trigonal Cu2KS2 (space group P-3m1) by r²SCAN+rVV10 → second-largest principal plasma energy ħω_p as a fraction of the largest 1
cubic ordered LiHg0.5Zn0.5 (space group F-43m) by r²SCAN+rVV10 → second-largest principal plasma energy ħω_p as a fraction of the largest 1
Ca3PbSn2 (space group Cmcm) by r2SCAN → second-largest principal plasma energy ħω_p as a fraction of the largest 0.95
monoclinic Cu3Ac2NaO6 (space group C2/m) by r²SCAN+rVV10 → second-largest principal plasma energy ħω_p as a fraction of the largest 0.99
tetragonal HfScN2 (space group P4/mmm) by r2SCAN → second-largest principal plasma energy ħω_p as a fraction of the largest 1
WBeB (space group I41md), wavelength: 633, thickness: 10 by PBEsol → second-largest principal plasma energy ħω_p as a fraction of the largest 0.98, reflectivity at 633 nm 64 %, −ε1/ε2 at 633 nm 0.43, CIE 1976 lightness (L*) 81, CIELAB a* 1, CIELAB b* 11
cubic AlMgLi2 (space group F-43m) by r2SCAN → second-largest principal plasma energy ħω_p as a fraction of the largest 1
trigonal Ca9P (space group P-3m1) by r2SCAN → second-largest principal plasma energy ħω_p as a fraction of the largest 1